Compound	Symmetry	Theory	Result
cubic pyrochlore yttrium pyrogermanate	-	DFT (r2SCAN)	unit cell volume 975.0 Å³; number of formula units Z 8
cubic potassium sodium hexafluorosilicate	#216	DFT (PBE)	unit cell volume (36 atoms) 532.1 Å³
monoclinic Pb$_3$SSe$_2$	#12	DFT (PBEsol)	unit cell volume (12 atoms) 328.9 Å³; volume per atom 27.41 Å³
BaS2	C2/c	DFT (PBE)	unit cell volume (Z = 4) 359.5 Å³; volume per atom 29.96 Å³
tetragonal ZrSnGeSiO$_8$	#82	DFT (PBE)	unit cell volume 255.7 Å³; number of atoms in the cell 24
orthorhombic Ba$_2$MnPaS$_5$	#36	r²SCAN+rVV10	unit cell volume 953.6 Å³; number of formula units Z 4
monoclinic Ta$_2$Nb$_2$AsP$_3$	#5	DFT (r2SCAN)	unit cell volume (16 atoms) 259.8 Å³
tetragonal In$_2$PAs	#115	DFT (PBEsol)	unit cell volume 107.1 Å³; number of formula units Z 1